We ran DFT (PBEsol) on Ir2Ru (Immm) and found that its volume of the conventional unit cell (6 atoms) is 82.79 Å³.